First-principles data

PET-OMat-S (machine-learned potential) predicts that LiNbO3-type magnesium metastannate has a unit cell volume (hexagonal axes, 30 atoms) of 347.3 Å³.

DFT-r2SCAN predicts that YZr2N3 in I4/mmm has a unit cell volume of 153.6 Å³, a number of atoms in the cell of 12 and a volume per atom of 12.80 Å³.

PBEsol, at 300 K with vibrations, on the crystal relaxed again in that predicts that palmierite-type strontium orthophosphate has a unit cell volume (hexagonal axes) of 501.5 Å³, a number of formula units Z of 3 and a volume per atom of 12.86 Å³.

HSEsol predicts that Li2AuCl in Fm-3m has a unit cell volume of 282.1 Å³ and a number of atoms in the cell of 16.

GFN1-xTB (tight binding) gives Al2GaP3 (aluminum gallium phosphide) in Imm2 a unit cell volume of 260.9 Å³, a number of atoms in the cell of 12 and a volume per atom of 21.74 Å³.

rev-vdW-DF2 predicts that BaIn2O4 (barium indium oxide) in R-3m has a unit cell volume (hexagonal axes, 21 atoms) of 365.6 Å³ and a volume per atom of 17.41 Å³.

PET-OMAD-S (machine-learned potential) gives Ag5CdPb2 intermetallic in Pmm2 a unit cell volume (8 atoms) of 161.4 Å³ and a volume per atom of 20.18 Å³.

rVV10 gives Pd2MnGa in Fm-3m a unit cell volume (16 atoms) of 242.4 Å³.

PET-MAD-S 1.6 (machine-learned potential) predicts that CdBeSSe in P-4m2 has a unit cell volume (Z = 2) of 166.2 Å³.

DFT-HSE06 predicts that Ti3Mn3Ir2RhSn3 in Imm2 has a unit cell volume (24 atoms) of 353.2 Å³.

PET-MAD-S 1.6 (machine-learned potential) gives Mg4Pd3In intermetallic in P4/mmm a unit cell volume (8 atoms) of 136.1 Å³ and a volume per atom of 17.02 Å³.

optB88-vdW gives PbO (lead monoxide) in P63mc a unit cell volume (4 atoms) of 88.30 Å³ and a volume per atom of 22.07 Å³.